Computed values

[HSE06] Al4B6O15 (space group R3), interstitial Al: trap level Et − Ev (3+/+) = 3.29 eV, trap depth Ec − Et (3+/+) = 4.47 eV, trap level Et − Ev (+/−) = 4.96 eV, trap depth Ec − Et (+/−) = 2.80 eV, trap level Et − Ev (−/2−) = 6.90 eV, trap depth Ec − Et (−/2−) = 0.86 eV
[HSE06] Ag2In2Te3S (space group C2), Te vacancy, site 2a at 0 0.73 0 (remark: further charges may be stable): trap level Et − Ev (2+/0) = 0.29 eV, trap depth Ec − Et (2+/0) = 0.77 eV
[HSE06] RbH2PO2 (space group Pnma), Cl on O's site (remark: further charges may be stable): trap level Et − Ev (+/−) = 3.70 eV, trap depth Ec − Et (+/−) = 3.08 eV
[HSE06] SrAu2O4 (space group #88), F at the O position: trap level Et − Ev (+/0) = 1.87 eV, trap depth Ec − Et (+/0) = 1.39 eV
[r2SCAN with HSE06 band edges] LaSiBO5 (space group P31), Be on B's site: trap level Et − Ev (0/−) = 1.62 eV, trap depth Ec − Et (0/−) = 5.55 eV
[HSE06] Bi2In4S9 (space group #165), S-on-In antisite, 4d position, fractional coordinates 1/3, 2/3, 0.02: trap level Et − Ev (+/−) = 0.91 eV, trap depth Ec − Et (+/−) = 1.05 eV
[r2SCAN with HSE06 band edges] CuGa2AsSe2 (space group #119), Si at the Ga position: trap level Et − Ev (+/0) = 0.88 eV, trap depth Ec − Et (+/0) = 0.01 eV
[r2SCAN with HSE06 band edges] Nb2O2(SO4)3 (space group #33), Ni at the Nb position, 4a (0.12, 0.62, 0.05): trap level Et − Ev (+/0) = 0.92 eV, trap depth Ec − Et (+/0) = 3.83 eV, trap level Et − Ev (0/−) = 2.23 eV, trap depth Ec − Et (0/−) = 2.52 eV, trap level Et − Ev (−/2−) = 3.44 eV
[r2SCAN with HSE06 band edges] hawleyite (CdS), Cr interstitial defect (remark: further charges may be stable): trap level Et − Ev (3+/2+) = 0.25 eV, trap depth Ec − Et (3+/2+) = 1.86 eV, trap level Et − Ev (2+/+) = 1.05 eV, trap depth Ec − Et (2+/+) = 1.06 eV
[HSE06] Li2PdO2 (space group Immm), O vacancy: trap level Et − Ev (+/0) = 0.40 eV, trap depth Ec − Et (+/0) = 2.80 eV, trap level Et − Ev (0/−) = 2.47 eV, trap depth Ec − Et (0/−) = 0.73 eV
[r2SCAN+rVV10 with HSE06 band edges] K3Au3Sb2 (space group #166), O at the Sb position: trap level Et − Ev (+/0) = 0.97 eV, trap depth Ec − Et (+/0) = 0.42 eV, trap level Et − Ev (0/−) = 1.03 eV, trap depth Ec − Et (0/−) = 0.37 eV
[r2SCAN with HSE06 band edges] Ca2VO4Cl (space group #57), vanadium vacancy (remark: further charges may be stable): trap level Et − Ev (−/2−) = 3.27 eV, trap depth Ec − Et (−/2−) = 1.66 eV, trap level Et − Ev (2−/3−) = 3.75 eV, trap depth Ec − Et (2−/3−) = 1.18 eV, trap level Et − Ev (4−/5−) = 4.74 eV, trap depth Ec − Et (4−/5−) = 0.19 eV
[DD-RSH-CAM] CdTe, W at the Cd position: trap level Et − Ev (2+/+) = 0.79 eV, trap depth Ec − Et (2+/+) = 1.18 eV
[HSE06] CeHf3O8 (space group #2), Al at the Hf position, lattice site 2i, frac. coords [0.23, 0.71, 0.99]: trap level Et − Ev (+/−) = 1.17 eV, trap depth Ec − Et (+/−) = 2.75 eV
[HSE06] 1T-HfS2, Nb at the Hf position: trap level Et − Ev (+/0) = 0.85 eV, trap depth Ec − Et (+/0) = 1.01 eV, trap level Et − Ev (0/−) = 1.48 eV, trap depth Ec − Et (0/−) = 0.38 eV
[HSE06] Bi2GeTe4 (space group R-3m), Te vacancy, site 6c at 0 0 0.13: trap level Et − Ev (2+/2−) = 0.62 eV, trap depth Ec − Et (2+/2−) = 0.38 eV